Calculated properties

Within DFT (r2SCAN), Zn5Cu4Sr2 (C2/m) is found to have an absorption of a small sphere in water (400 to 700 nm) of 26 μm²/μm³ and an absorption of a small sphere in water (700 to 1350 nm) of 3.2 μm²/μm³. ZnMgYCa (F-43m) was studied in DFT (r2SCAN), where its absorption of a small sphere in water (400 to 700 nm) equals 22 μm²/μm³ and its absorption of a small sphere in water (700 to 1350 nm) equals 8.7 μm²/μm³. InRh5V4 (P4/mmm) was studied in DFT (r2SCAN), where its absorption of a small sphere in water (400 to 700 nm) equals 9.1 μm²/μm³ and its absorption of a small sphere in water (700 to 1350 nm) equals 3.1 μm²/μm³. Within DFT (r2SCAN), Nb2V2Mo3 (C2/m) is found to have an absorption of a small sphere in water (400 to 700 nm) of 11 μm²/μm³ and an absorption of a small sphere in water (700 to 1350 nm) of 3.5 μm²/μm³. ZnFe2Ti (P4/mmm) was studied in DFT (r2SCAN), where its absorption of a small sphere in water (400 to 700 nm) equals 14 μm²/μm³ and its absorption of a small sphere in water (700 to 1350 nm) equals 4.7 μm²/μm³. auricupride (AuCu3) was studied in DFT (r2SCAN), where its absorption of a small sphere in water (400 to 700 nm) equals 28 μm²/μm³ and its absorption of a small sphere in water (700 to 1350 nm) equals 1.6 μm²/μm³. Within DFT (r2SCAN), RhNi2Te4 (P-1) is found to have an absorption of a small sphere in water (400 to 700 nm) of 17 μm²/μm³ and an absorption of a small sphere in water (700 to 1350 nm) of 5.7 μm²/μm³. Within DFT (r2SCAN), LaRhPtGa2 (P4/nmm) is found to have an absorption of a small sphere in water (400 to 700 nm) of 20 μm²/μm³ and an absorption of a small sphere in water (700 to 1350 nm) of 6.4 μm²/μm³. ZrNi6Sn (P4/mmm) was studied in DFT (r2SCAN), where its absorption of a small sphere in water (400 to 700 nm) equals 15 μm²/μm³ and its absorption of a small sphere in water (700 to 1350 nm) equals 2.7 μm²/μm³. Within DFT (r2SCAN), Ga5Pd3Sr (Cmcm) is found to have an absorption of a small sphere in water (400 to 700 nm) of 22 μm²/μm³ and an absorption of a small sphere in water (700 to 1350 nm) of 4.0 μm²/μm³. MgGa5 (Cmmm) was studied in DFT (r2SCAN), where its absorption of a small sphere in water (400 to 700 nm) equals 2.6 μm²/μm³ and its absorption of a small sphere in water (700 to 1350 nm) equals 0.75 μm²/μm³. Zn17Mg2 (R-3m) was studied in DFT (r2SCAN), where its absorption of a small sphere in water (400 to 700 nm) equals 6.3 μm²/μm³ and its absorption of a small sphere in water (700 to 1350 nm) equals 2.1 μm²/μm³. Within DFT (r2SCAN), ZnAu2Nb (P4/mmm) is found to have an absorption of a small sphere in water (400 to 700 nm) of 19 μm²/μm³ and an absorption of a small sphere in water (700 to 1350 nm) of 4.8 μm²/μm³. Within DFT (r2SCAN), NiScGe (Pnma) is found to have an absorption of a small sphere in water (400 to 700 nm) of 15 μm²/μm³ and an absorption of a small sphere in water (700 to 1350 nm) of 6.9 μm²/μm³. Al6RhMg2 (P-3m1) was studied in DFT (r2SCAN), where its absorption of a small sphere in water (400 to 700 nm) equals 11 μm²/μm³ and its absorption of a small sphere in water (700 to 1350 nm) equals 3.3 μm²/μm³. Within DFT (r2SCAN), InZnAg2Ca (Imm2) is found to have an absorption of a small sphere in water (400 to 700 nm) of 28 μm²/μm³ and an absorption of a small sphere in water (700 to 1350 nm) of 3.8 μm²/μm³. Within DFT (r2SCAN), CrCaAs2 (R-3m) is found to have an absorption of a small sphere in water (400 to 700 nm) of 14 μm²/μm³ and an absorption of a small sphere in water (700 to 1350 nm) of 11 μm²/μm³. ZnRu4Si3 (P4/mmm) was studied in DFT (r2SCAN), where its absorption of a small sphere in water (400 to 700 nm) equals 11 μm²/μm³ and its absorption of a small sphere in water (700 to 1350 nm) equals 13 μm²/μm³. Within DFT (r2SCAN), ordered Hf0.5Zr0.5Al (P4/mmm) is found to have an absorption of a small sphere in water (400 to 700 nm) of 16 μm²/μm³ and an absorption of a small sphere in water (700 to 1350 nm) of 7.1 μm²/μm³. Mg2PdGa6 (C2/m) was studied in DFT (r2SCAN), where its absorption of a small sphere in water (400 to 700 nm) equals 8.8 μm²/μm³ and its absorption of a small sphere in water (700 to 1350 nm) equals 2.6 μm²/μm³. Within DFT (r2SCAN), Sc2PtSb (Amm2) is found to have an absorption of a small sphere in water (400 to 700 nm) of 14 μm²/μm³ and an absorption of a small sphere in water (700 to 1350 nm) of 5.4 μm²/μm³. Within DFT (r2SCAN), Ag2RhMg8 (C2/m) is found to have an absorption of a small sphere in water (400 to 700 nm) of 15 μm²/μm³ and an absorption of a small sphere in water (700 to 1350 nm) of 3.7 μm²/μm³. Within DFT (r2SCAN), GaIr (C2/m) is found to have an absorption of a small sphere in water (400 to 700 nm) of 13 μm²/μm³ and an absorption of a small sphere in water (700 to 1350 nm) of 6.7 μm²/μm³. Within DFT (r2SCAN), Y3Zn4Sn4 (Immm) is found to have an absorption of a small sphere in water (400 to 700 nm) of 12 μm²/μm³ and an absorption of a small sphere in water (700 to 1350 nm) of 4.5 μm²/μm³.